{"formula": "GeHfO8Si2", "sg": "Pm, no. 6", "xc": "r2SCAN+rVV10", "unit cell volume (12 atoms) [Å³]": 152.4}
{"formula": "AgGaOSe", "sg": "R3m", "xc": "MACE-MPA-0 (machine-learned potential)", "cell volume V (hexagonal axes, 12 atoms) [Å³]": 190.1}
{"formula": "Cu6SnZn", "sg": "Cmcm, no. 63", "xc": "r²SCAN", "unit cell volume (Z = 12) [Å³]": 1280}
{"formula": "GaLi2Zn", "sg": "P-43m, no. 215", "xc": "r²SCAN", "conventional cell volume (16 atoms) [Å³]": 231.8}
{"formula": "wurtzite gallium nitride", "xc": "r2SCAN+rVV10", "cell volume [Å³]": 45.20, "number of formula units Z": 2}
{"formula": "MgTeO4", "sg": "P2/c", "xc": "HSE", "unit cell volume [Å³]": 131.9, "number of atoms in the cell": 12, "volume per atom [Å³]": 10.99}
{"formula": "Au2HfSe3", "sg": "C2/m, no. 12", "xc": "GGA-PBEsol", "unit cell volume (24 atoms) [Å³]": 546.6}
{"formula": "In2SnI8", "sg": "C2/m", "xc": "r2SCAN+rVV10", "cell volume [Å³]": 955.5, "number of atoms in the cell": 22}
{"formula": "Cd6Te5Se", "sg": "P31m", "xc": "GGA-PBE", "unit cell volume (12 atoms) [Å³]": 423.3, "volume per atom [Å³]": 35.28}
{"formula": "O5TiW", "sg": "I4mm, no. 107", "xc": "PET-OMAD-S (machine-learned potential)", "cell volume (Z = 2) [Å³]": 243.3}
{"formula": "N3WY", "sg": "R3c, no. 161", "xc": "vdW-DF3-opt1", "cell volume V (hexagonal axes) [Å³]": 362.7, "number of atoms in the cell": 30}
{"formula": "SSe2Sn3Te3", "sg": "P3m1, no. 156", "xc": "r2SCAN+rVV10", "unit-cell volume [Å³]": 259.5, "number of formula units Z": 1}
{"formula": "CFeGaZr2", "sg": "P4/mmm, no. 123", "xc": "vdW-DF2", "remark": "not the ground state", "unit cell volume (5 atoms) [Å³]": 83.33, "volume per atom [Å³]": 16.67}
{"formula": "LuGa3O6", "sg": "R3", "xc": "GGA-PBE", "volume of the unit cell (hexagonal axes, 30 atoms) [Å³]": 329.2}
{"formula": "BPH4", "sg": "P31", "xc": "r2SCAN+rVV10", "unit-cell volume [Å³]": 205.0, "number of formula units Z": 3}
{"formula": "C3GeSi4", "sg": "P-43m, no. 215", "xc": "AM05", "unit cell volume [Å³]": 101.1, "number of atoms in the cell": 8}
{"formula": "GePtS4", "sg": "P2/m, no. 10", "xc": "HSE06+D3", "cell volume V [Å³]": 116.8, "number of formula units Z": 1}
{"formula": "Cd4PbS5", "sg": "I4/mmm, no. 139", "xc": "N12", "unit-cell volume (Z = 2) [Å³]": 422.3}
{"formula": "4H-SiC", "sg": "P63mc", "xc": "LDA", "unit-cell volume [Å³]": 81.90, "number of formula units Z": 4}
{"formula": "NS3Sc4", "sg": "Pm-3m, no. 221", "xc": "PET-OMAD-S (machine-learned potential)", "volume of the unit cell (Z = 1) [Å³]": 124.3}
{"formula": "Ba2O12PbSnZr4", "sg": "Amm2, no. 38", "xc": "MACE-MPA-0 (machine-learned potential)", "unit cell volume (Z = 2) [Å³]": 613.2, "volume per atom [Å³]": 15.33}
{"formula": "Ni3Y2Zn14", "sg": "R-3m, no. 166", "xc": "r²SCAN", "cell volume V (hexagonal axes, 57 atoms) [Å³]": 837.3}
{"formula": "Sc3CO2", "sg": "C2/c", "xc": "GGA-PBEsol", "unit-cell volume (Z = 4) [Å³]": 271.2}
{"formula": "AuCu2Mg", "sg": "I-4m2, no. 119", "xc": "EAM (force field)", "unit cell volume [Å³]": 125.4, "number of atoms in the cell": 8}
{"formula": "GeSi13", "sg": "R3, no. 146", "xc": "SCAN", "unit cell volume (hexagonal axes, 42 atoms) [Å³]": 846.7}
{"formula": "In3Ir2RhZr3", "sg": "P-62m, no. 189", "xc": "r²SCAN", "unit cell volume [Å³]": 169.3, "number of formula units Z": 1}
{"formula": "BaBiCrSe6Sr", "sg": "F-43m, no. 216", "xc": "SevenNet-l3i5 (machine-learned potential)", "volume of the conventional unit cell [Å³]": 1168, "number of formula units Z": 4}
{"formula": "B11 TiAg", "sg": "P4/nmm", "xc": "EAM (force field)", "cell volume V (4 atoms) [Å³]": 70.80}
{"formula": "GeInPt2", "sg": "Pmmn, no. 59", "xc": "r2SCAN+rVV10", "volume of the conventional unit cell (8 atoms) [Å³]": 146.4, "volume per atom [Å³]": 18.30}
{"formula": "AGGS (AgGaGeS4)", "sg": "I-4, no. 82", "xc": "r2SCAN+rVV10", "volume of the conventional unit cell [Å³]": 310.8, "number of formula units Z": 2}
{"formula": "LiSeTeY", "sg": "P3m1, no. 156", "xc": "GGA-PBEsol", "cell volume (Z = 1) [Å³]": 100.6}
{"formula": "Mn5Si3", "sg": "P63/mcm, no. 193", "xc": "GGA-PBE", "unit cell volume (Z = 2) [Å³]": 184.6, "volume per atom [Å³]": 11.54}